Computed values

Q: What does HSE give for ordered Mo₁.₅W₁.₅Sn in R-3, rhombohedral?
A: The E_form is 0.22 eV/atom.

Task: estimate the r²SCAN result for Sr₂Mg₃InSn₄ in P-4m2, tetragonal.
Answer: E_form -0.44 eV/atom

Q: What does r²SCAN give for Zn₃P₂S₈ in P-4n2, tetragonal?
A: The E_form is -0.58 eV/atom.

Q: What does PET-OMAD-S (machine-learned potential) give for Nb₆IrPt in Pm-3, cubic?
A: The E_form is -0.42 eV/atom.

Q: What does r2SCAN+rVV10 give for Co₃MnTa₄Te₈ in P3m1, trigonal?
A: The E_form is -0.34 eV/atom.

Task: estimate the r2SCAN+rVV10 result for Ba₄PI₂Br in P2/m, monoclinic.
Answer: E_form -1.74 eV/atom

Q: What does GGA-PBEsol give for NaCuBrI in P3m1?
A: The E_form is -0.88 eV/atom.

Task: estimate the HSE result for Cs2AgBiCl6 double perovskite in Fm-3m.
Answer: E_form -1.45 eV/atom

Q: What does HSEsol give for terbium iron garnet (Tb₃Fe₅O₁₂)?
A: The E_form is -2.59 eV/atom.

Q: What does GGA-PBEsol give for Zr₂PtCo₃Si₄ in P-4m2, tetragonal?
A: The E_form is -0.91 eV/atom.

Q: What does r²SCAN give for ScNiBiO in P4/nmm, tetragonal?
A: The E_form is -1.58 eV/atom.

Q: What does r²SCAN give for Ta₂TcC₂ in P4/nmm, tetragonal?
A: The E_form is -0.59 eV/atom.

Task: estimate the r2SCAN+rVV10 result for BaSrBiAt in R3m, rhombohedral.
Answer: E_form -1.43 eV/atom

Q: What does r2SCAN+D3(BJ) give for BaAuIn₂Ge in I4mm, tetragonal?
A: The E_form is -0.61 eV/atom.

Q: What does GGA-PBEsol give for Ta4GaZnC2 in P-6m2?
A: The E_form is -0.51 eV/atom.

Q: What does MS-B86bl give for HfCo2Sn in Pm-3m (remark: doubtful: it includes the strain energy of another functional's geometry)?
A: The E_form is -0.36 eV/atom.

Task: estimate the r²SCAN result for NiIn₄C₂ in P-3, trigonal.
Answer: E_form -0.05 eV/atom

Task: estimate the r²SCAN result for CsCl-type RhIn in Pm-3m, cubic.
Answer: E_form -0.52 eV/atom

Q: What does r2SCAN+rVV10 give for RbLi₂TeCl in I4mm, tetragonal?
A: The E_form is -1.55 eV/atom.

Q: What does r2SCAN+rVV10 give for CuTeSe₃ in P-1, triclinic?
A: The E_form is 0.04 eV/atom.

Q: What does r2SCANh give for CuBO₂ in R-3m, rhombohedral?
A: The E_form is -1.13 eV/atom.

Q: What does N12 give for Ba2NbSnO6 in P4/mmm?
A: The E_form is -2.49 eV/atom.

Task: estimate the r2SCAN+rVV10 result for Cs₂SrSnCl₆ in Fm-3m, cubic.
Answer: E_form -2.17 eV/atom

Task: estimate the PET-MAD-S 1.6 (machine-learned potential) result for CaLa₂SbN in P4/mmm, tetragonal.
Answer: E_form -1.21 eV/atom

Q: What does r2SCAN+rVV10 give for BaThTe₄ in C2/m, monoclinic?
A: The E_form is -1.48 eV/atom.

Q: What does r²SCAN give for TiW₂Ir₉ in P4/mmm, tetragonal?
A: The E_form is -0.50 eV/atom.

Q: What does MACE-MPA-0 (machine-learned potential) give for NbVW₂ in Fm-3m, cubic?
A: The E_form is -0.02 eV/atom.

Q: What does r²SCAN give for ZrV₂Mn₃ in P4/mmm, tetragonal?
A: The E_form is -0.17 eV/atom.

Task: estimate the AM05 result for Ag₂Al₂STe₃ in P1, triclinic (P1-ordered, unlike-pair fraction 42%) (remark: doubtful: it includes the strain energy of another functional's geometry).
Answer: E_form -0.35 eV/atom

Task: estimate the r²SCAN result for Pd₈SnBi₂ in C2/m, monoclinic.
Answer: E_form -0.32 eV/atom

Q: What does LDA give for HfSiO4 in F-43m?
A: The E_form is -3.23 eV/atom.
When HfSiO4 (hafnon (zircon structure), I41/amd) is measured, the formation enthalpy is -2050.6 kJ/mol (298 K, drop solution calorimetry).

Q: What does r2SCAN+rVV10 give for Zn₃PBr₂F in Pm, monoclinic?
A: The E_form is -1.04 eV/atom.